Calculated properties

* NbSe2Cl2 (P-1): r2SCAN+rVV10 elastic constant C44 6.1 GPa, elastic constant C55 9.6 GPa, elastic constant C66 47.0 GPa, elastic constant C14 -0.5 GPa, elastic constant C15 -2.0 GPa, elastic constant C16 0.7 GPa
* monoclinic BaPd(SeO3)2 (C2/c): DFT-r2SCAN elastic constant C44 34.5 GPa, elastic constant C55 16.3 GPa, elastic constant C66 6.9 GPa, elastic constant C15 5.9 GPa, elastic constant C25 9.1 GPa, elastic constant C35 13.1 GPa
* AuSn4Sb5 (I4/mmm): r2SCAN+rVV10 elastic constant C11 96.6 GPa, elastic constant C12 71.8 GPa, elastic constant C13 23.6 GPa, elastic constant C33 152 GPa, elastic constant C44 15.9 GPa, elastic constant C66 58.0 GPa
* monoclinic La6RuTe5 (C2/m): r2SCAN+rVV10 elastic constant C44 37.9 GPa, elastic constant C55 40.7 GPa, elastic constant C66 28.9 GPa, elastic constant C15 -13.6 GPa, elastic constant C25 13.9 GPa, elastic constant C35 0.3 GPa
* triclinic C18H36La2O18S6 (P-1): r2SCAN+rVV10 elastic constant C44 17.3 GPa, elastic constant C55 6.5 GPa, elastic constant C66 11.3 GPa, elastic constant C14 2.7 GPa, elastic constant C15 -1.2 GPa, elastic constant C16 -2.0 GPa
* monoclinic Na2Tm2B2TeO10 (P21/c): DFT-r2SCAN elastic constant C44 48.9 GPa, elastic constant C55 47.8 GPa, elastic constant C66 51.2 GPa, elastic constant C15 -2.9 GPa, elastic constant C25 9.6 GPa, elastic constant C35 -35.1 GPa
* tetragonal WFe5 (P4/mmm): DFT-r2SCAN elastic constant C11 243 GPa, elastic constant C12 170 GPa, elastic constant C13 164 GPa, elastic constant C33 258 GPa, elastic constant C44 101 GPa, elastic constant C66 96.4 GPa
* trigonal LaPdPt2Si2 (P-3m1): DFT-r2SCAN elastic constant C11 250 GPa, elastic constant C12 135 GPa, elastic constant C13 100 GPa, elastic constant C33 185 GPa, elastic constant C44 54.8 GPa, elastic constant C14 26.8 GPa
* MgGa8Al2 (P-1): DFT-r2SCAN elastic constant C24 0.4 GPa, elastic constant C25 1.4 GPa, elastic constant C26 -0.2 GPa, elastic constant C34 3.2 GPa, elastic constant C35 -1.2 GPa, elastic constant C36 -1.0 GPa
* monoclinic InTiVF6 (C2/c): r2SCAN+U elastic constant C46 0.6 GPa
* orthorhombic CaV2O5 (Cmcm): r2SCAN+U (remark: elastically unstable) elastic constant C44 48.5 GPa, elastic constant C55 66.7 GPa, elastic constant C66 -12.7 GPa
* monoclinic CrGeSe3 (P21/m): r2SCAN+rVV10 elastic constant C11 139 GPa, elastic constant C12 31.5 GPa, elastic constant C13 13.3 GPa, elastic constant C22 125 GPa, elastic constant C23 15.0 GPa, elastic constant C33 40.3 GPa